{"compound": "Ti₈ON₃", "space_group": "C2/m", "method": "anisotropic Eliashberg theory in r2SCAN", "r2SCAN superconducting critical temperature from the anisotropic Eliashberg equations [K]": 9.3}